DFT results

monoclinic Li4VCO6 (C2, No. 5); DFT (r2SCAN); cell volume 232.1 Å³; number of atoms in the cell 24
tetragonal Sb2S2Te (I4/mmm, No. 139); SevenNet-l3i5 (machine-learned potential); conventional cell volume 252.1 Å³; number of formula units Z 2
tetragonal SrMg2PtAu (I4mm, No. 107); DFT (r2SCAN); unit-cell volume 225.9 Å³; number of atoms in the cell 10
orthorhombic InAsS3 (Cmc21, No. 36); rev-vdW-DF2; unit-cell volume (20 atoms) 438.8 Å³; volume per atom 21.94 Å³
tetragonal Hf3Si2 (P4/mbm, No. 127); RPBE; unit cell volume (10 atoms) 185.0 Å³; volume per atom 18.50 Å³
γ′-TiNi3; PET-OMat-S (machine-learned potential); volume of the unit cell 46.66 Å³; number of formula units Z 1; volume per atom 11.67 Å³
cubic SnTe; DFT-PBEsol; cell volume 247.0 Å³; number of atoms in the cell 8; volume per atom 30.88 Å³
tetragonal HfZrSi2O8 (I-4m2, No. 119); SevenNet-l3i5+D3(BJ) (machine-learned potential); cell volume 263.7 Å³; number of atoms in the cell 24
rhombohedral Cu3BS3 (R-3, No. 148); hybrid DFT (HSE06); volume of the unit cell (hexagonal axes, 42 atoms) 795.1 Å³
tetragonal HfZrZnIn (I4/mmm, No. 139); HISS; unit cell volume (16 atoms) 318.9 Å³
tetragonal Y2ScInO (P4/mmm, No. 123); SevenNet-l3i5 (machine-learned potential); volume of the unit cell 104.2 Å³; number of formula units Z 1; volume per atom 20.85 Å³
tetragonal Ca2ZrVO6 (P4/mmm, No. 123); PET-OMat-S (machine-learned potential); unit-cell volume 129.3 Å³; number of formula units Z 1; volume per atom 12.93 Å³
orthorhombic ThRhIn (Pnma, No. 62); DFT (r2SCAN); volume of the unit cell 271.8 Å³; number of atoms in the cell 12
orthorhombic YSnSi (Cmcm, No. 63); DFT (r2SCAN); unit cell volume (Z = 4) 279.7 Å³
trigonal Li2CoN (P-3m1, No. 164); DFT (r2SCAN); cell volume V 43.16 Å³; number of formula units Z 1
tetragonal AgAu2PSe4 (I-42m, No. 121); SCAN0; cell volume 383.4 Å³; number of atoms in the cell 16; volume per atom 23.96 Å³
tetragonal TiW3Co8 (P-4m2, No. 115); DFT-PBEsol; conventional cell volume (12 atoms) 140.0 Å³
orthorhombic K2Cu2STe (Amm2, No. 38); DFT (LDA); cell volume V 343.4 Å³; number of atoms in the cell 12; volume per atom 28.62 Å³
rhombohedral ordered ScSe0.5S0.5 (R3m, No. 160); DFT (LDA); conventional cell volume (hexagonal axes) 216.2 Å³; number of atoms in the cell 12; volume per atom 18.01 Å³
tetragonal Ba3IrO5 (P4bm, No. 100); DFT (r2SCAN); volume of the unit cell 329.2 Å³; number of atoms in the cell 18; volume per atom 18.29 Å³
orthorhombic Cs2SeS2 (Cmc21, No. 36); hybrid DFT (HSE06); unit cell volume 733.6 Å³; number of formula units Z 4; volume per atom 36.68 Å³
rhombohedral CuMnCl3 (R-3, No. 148); r2SCAN+U+rVV10; unit cell volume (hexagonal axes, Z = 6) 625.5 Å³; volume per atom 20.85 Å³
hexagonal LaIrIn (P-62m, No. 189); DFT (r2SCAN); volume of the conventional unit cell (Z = 3) 209.4 Å³
cubic Ni7Mg (Fm-3m, No. 225); DFT-PBEsol; unit-cell volume (32 atoms) 348.7 Å³